DFT results

TASK run on hexagonal Fe6SiSnGe in P-6, hexagonal (remark: another spin order may be lower) finished: net magnetic moment = 13.75 μB per formula unit